Ba4Rh (Cmce)
functional: r2SCAN+rVV10
magnetisation: 0.020 T
spin polarisation at Fermi level: 0.0 %

Fe4Zn (I4/m)
functional: r2SCAN
magnetisation: 2.04 T
spin polarisation at Fermi level: -48 %

LaEuCuS3 (Pnma)
functional: r2SCAN
magnetisation: 0.62 T

CoK2O8Si3 (P1)
functional: r2SCAN+U
magnetisation: 0.17 T

Ga2Rh5Sb (Pbam)
functional: r2SCAN
magnetisation: 0.025 T
spin polarisation at Fermi level: -5 %

C18H14CuN8 (P-1)
functional: r2SCAN+rVV10
magnetisation: 0.027 T

Li4Zn2F9 (P-3c1)
functional: r2SCAN
magnetisation: 0.079 T
spin polarisation at Fermi level: -100 %

Y2Co5B4 (Fmmm)
functional: r2SCAN
magnetisation: 0.047 T
spin polarisation at Fermi level: 38 %

BaBr6KU (P-31c)
functional: r2SCAN+U
magnetisation: 0.093 T

MnSc2Zn3 (P63/mmc)
functional: r2SCAN
magnetisation: 0.33 T
spin polarisation at Fermi level: -20 %

GaNb2Ni3 (P63/mmc)
functional: r2SCAN
magnetisation: 0.38 T
spin polarisation at Fermi level: 42 %

Ba3O8ScTi2 (P-3m1)
functional: r2SCAN+U
magnetisation: 0.052 T
spin polarisation at Fermi level: 99 %

Mn2O6SnZn (R3)
functional: r2SCAN+U
magnetisation: 0.86 T

Ba4GaNb3O12 (Im-3m)
functional: r2SCAN
magnetisation: 0.086 T
spin polarisation at Fermi level: 90 %

CsNp2Se6 (C2/m)
functional: r2SCAN+rVV10
magnetisation: 0.29 T
spin polarisation at Fermi level: 100 %

Eu3O6Re (P21/c)
functional: r2SCAN
magnetisation: 1.83 T
spin polarisation at Fermi level: 100 %